Ca₅Co₂Nb₄O₁₈ (Pc, no. 7) / r2SCAN+U / E_form: -2.90 eV/atom
AuO₂Rb (C2/m, no. 12) / r2SCAN / E_form: -0.88 eV/atom
Cu₂MnO₈P₂ (P1, no. 1) / r2SCAN+U / E_form: -1.99 eV/atom
PtSn₃Sr (I4mm, no. 107) / LAK / E_form: -0.53 eV/atom